## Co2Ir (Cm, monoclinic), isolated Mg solute atom
r²SCAN results
heat of solution of Mg: -0.08 eV
heat of solution of Mg at saturation: 1.16 eV
change of volume by one atom of Mg: 4.5 Å³